| Crystal | Space group | Method | Result |
|---|---|---|---|
| Al4SiP2S | I-42m | HSE06+D3 | M_tot per f.u. 0.00 μ_B |
| Lu3O4 | Pnma | r2SCAN meta-GGA | total magnetic moment per formula unit 0.00 μB |